[Boltzmann equation in r2SCAN+rVV10] Al2CdGeN4 (#31), temperature: 300: direction-averaged lattice thermal conductivity κ_L at room temperature from dispersion-corrected r2SCAN = 52.8 W/m·K, r2SCAN BTE phonon thermal conductivity κ_ph in the direction of poorest heat conduction at room temperature = 46.12 W/m·K, κ_L,max/κ_L,min at room temperature (r2SCAN, BTE) = 1.25, average phonon linewidth-to-frequency ratio at room temperature from the Boltzmann transport equation with r2SCAN = 0.42 %, r2SCAN BTE coherent share of κ_lat at room temperature = 0.26 %